Q: What does r²SCAN+rVV10 give for rhombohedral Sb4Te3 (space group R-3m, no. 166)?
A: The LSPR quality factor −ε′/ε″ (λ = 633 nm) is 0.23, the solar-weighted absorptance of an optically thick sample is 32 %, the daylight transmission at 10 nm thickness is 9 %, the hyperbolic spectral bandwidth Δ(ħω) is 0.00 eV and the mean imaginary part of the interband dielectric function from 800 to 2500 nm is 44.